First-principles data

Formula, Space group, Method, Isochoric heat capacity (50 K) [J/(mol K)], Isochoric heat capacity (100 K) [J/(mol K)], Isochoric heat capacity (200 K) [J/(mol K)], Isochoric heat capacity (298 K) [J/(mol K)], Isochoric heat capacity (600 K) [J/(mol K)], Isochoric heat capacity (1000 K) [J/(mol K)]
MnSbSe2Br, Pnma, r²SCAN+rVV10, 55.5, 95.0, 116.0, 120.5, 123.5, 124.5